[r²SCAN] Ti4BN2 in Cmcm, no. 63: unit cell volume = 307.4 Å³, number of atoms in the cell = 28
[r2SCAN+rVV10] SrBi4S7 in Cm: cell volume = 633.1 Å³, number of atoms in the cell = 24, volume per atom = 26.38 Å³
[GGA-PBEsol] Rh2MnAl in P4/mmm, no. 123: volume of the conventional unit cell (Z = 1) = 52.83 Å³, volume per atom = 13.21 Å³
[r²SCAN] Ti2NbPt9 in P4/mmm: volume of the unit cell (12 atoms) = 183.5 Å³, volume per atom = 15.29 Å³
[r²SCAN] CuScTiBSe2 in P3m1, no. 156: cell volume V = 103.0 Å³, number of atoms in the cell = 6
[GGA-PBE] WC-type NbN in P-6m2: volume of the conventional unit cell = 21.74 Å³, number of formula units Z = 1, volume per atom = 10.87 Å³
[MACE-MPA-0 (machine-learned potential)] AuCrC2O6 in R-3, no. 148 (remark: doubtful: it relaxed to a cell whose proportions differ from the given one's by over 8%): volume of the conventional unit cell (hexagonal axes, Z = 3) = 354.6 Å³
[GGA-PBE] LiNiO6I in P312, no. 149: unit cell volume = 103.2 Å³, number of formula units Z = 1